Computed values

| Formula | Space group | Theory | Result |
|---|---|---|---|
| Ti$_{4}$WCo$_{3}$ | P4/mmm | DFT (LDA) | conventional cell volume 104.0 Å³; number of atoms in the cell 8 |
| ZnHfN2 | P3m1 | DFT-r2SCAN | conventional cell volume (Z = 1) 48.20 Å³; volume per atom 12.05 Å³ |
| CAsOF$_{7}$ | Cm | r2SCAN+rVV10 | conventional cell volume (Z = 2) 255.0 Å³; volume per atom 12.75 Å³ |
| BaSc$_{2}$HfO$_{6}$ | P4/mmm | MACE-MPA-0 (machine-learned potential) | conventional cell volume (Z = 1) 133.1 Å³ |
| Sc$_{2}$PAs | R$\bar{3}$m | MACE-MPA-0 (machine-learned potential) | conventional cell volume (hexagonal axes) 236.2 Å³; number of atoms in the cell 12 |
| tetragonal InGaAl2Sb4 | #82 | vdW-DF2 | conventional cell volume 546.8 Å³; number of atoms in the cell 16 |
| lanthanum chloride (LaCl$_{3}$) | Fm$\bar{3}$m | SCAN | conventional cell volume (Z = 4) 358.7 Å³; volume per atom 22.42 Å³ |
| Zr$_{2}$S | P6$_{3}$/mmc | mBEEF | conventional cell volume (6 atoms) 121.6 Å³ |
| Co$_{2}$NbMoS$_{6}$ | P3m1 | r2SCAN+rVV10 | conventional cell volume 1310 Å³; number of formula units Z 8 |
| Pb$_{2}$Cu$_{2}$Cr$_{2}$TeS$_{5}$ | Pm | PET-OMat-S (machine-learned potential) | conventional cell volume 249.3 Å³; number of formula units Z 1 |
| Ni$_{2}$Sn | Fd$\bar{3}$m | DFT-HSE06 | conventional cell volume (24 atoms) 328.4 Å³ |
| Rh$_{5}$RuAl$_{6}$ | Cmmm | DFT-r2SCAN | conventional cell volume 316.1 Å³; number of formula units Z 2 |
| PtNi$_{3}$GeSi$_{3}$ | Pm | MACE-MPA-0 (machine-learned potential) | conventional cell volume (8 atoms) 106.6 Å³ |
| K$_{2}$MnI$_{5}$Cl | I4mm | DFT-PBEsol | conventional cell volume 631.1 Å³; number of formula units Z 2; volume per atom 35.06 Å³ |
| TaCu | Pm$\bar{3}$m | DFT-PBEsol | conventional cell volume (2 atoms) 29.30 Å³; volume per atom 14.65 Å³ |
| CsCu$_{2}$Br$_{3}$ | Cmcm | PET-OMAD-S (machine-learned potential) | conventional cell volume 696.3 Å³; number of atoms in the cell 24 |
| Fe$_{2}$CrGe | I4/mmm | DFT-r2SCAN | conventional cell volume (8 atoms) 102.6 Å³ |
| Mg3O2(SeO3) | P-1 | r2SCAN+rVV10 | conventional cell volume 797.8 Å³; number of formula units Z 8 |
| Pb$_{4}$HgSnSe$_{6}$ | P$\bar{3}$m1 | SevenNet-l3i5 (machine-learned potential) | conventional cell volume (Z = 1) 344.8 Å³ |
| HgSn$_{15}$S$_{16}$ | Cmc2$_{1}$ | r2SCAN+rVV10 | conventional cell volume 3163 Å³; number of atoms in the cell 128 |
| SrCuMnSe$_{3}$ | P2$_{1}$/m | DFT-r2SCAN | conventional cell volume (Z = 2) 272.3 Å³; volume per atom 22.69 Å³ |
| YNi$_{3}$Au$_{2}$ | P6/mmm | DFT-HSE06 | conventional cell volume 96.15 Å³; number of formula units Z 1; volume per atom 16.03 Å³ |
| TaVS$_{5}$ | Pmm2 | PET-MAD-S 1.6 (machine-learned potential) | conventional cell volume 388.3 Å³; number of formula units Z 2 |
| Ag$_{2}$PbS$_{3}$ | Cmc2$_{1}$ | SevenNet-0 (machine-learned potential) | conventional cell volume (24 atoms) 622.0 Å³ |